Computed values

Compound & Space group & Functional & Remark & Result \\
\hline
MgSc2O4 & R3m & PET-OMat-S (machine-learned potential) & - & unit cell volume (hexagonal axes) 510.8 Å³; number of atoms in the cell 42 \\
monoclinic SiCO$_{4}$ & No. 5 & LDA & - & volume of the unit cell 294.8 Å³; number of atoms in the cell 24 \\
monoclinic RbCu$_{3}$S$_{2}$ & No. 12 & BEEF-vdW & - & cell volume V (24 atoms) 474.1 Å³ \\
trigonal CoPtCu & No. 156 & GGA-PBEsol & - & cell volume (Z = 1) 37.69 Å³ \\
triclinic Cu$_{3}$P$_{2}$O$_{8}$ & No. 2 & MACE-MPA-0 (machine-learned potential) & not the ground state; doubtful: it relaxed to a cell whose proportions differ from the given one's by over 8% & unit cell volume (13 atoms) 162.0 Å³ \\
monoclinic Al$_{2}$In$_{3}$GaN$_{2}$As$_{4}$ & No. 8 & r²SCAN & - & volume of the conventional unit cell 499.2 Å³; number of formula units Z 2; volume per atom 20.80 Å³ \\
Ag7Se3F & Cm & r²SCAN & - & cell volume 428.1 Å³; number of atoms in the cell 22; volume per atom 19.46 Å³ \\
cubic Co$_{2}$CrAl & No. 225 & r²SCAN & - & unit cell volume (16 atoms) 181.9 Å³; volume per atom 11.37 Å³ \\
monoclinic C$_{5}$H$_{8}$O$_{3}$S$_{2}$ & No. 14 & HSE06+D3 & - & unit cell volume (Z = 4) 801.5 Å³ \\
rhombohedral Ba$_{2}$Mg$_{3}$Cd & No. 166 & r²SCAN & - & conventional cell volume (hexagonal axes) 592.6 Å³; number of atoms in the cell 18 \\
tetragonal Rh$_{2}$ZnGe & No. 123 & MS-PBEl & - & unit cell volume 54.29 Å³; number of formula units Z 1 \\
Cu3Au-type VPt$_{3}$ & - & GGA-PBEsol & - & unit cell volume 57.87 Å³; number of atoms in the cell 4; volume per atom 14.47 Å³ \\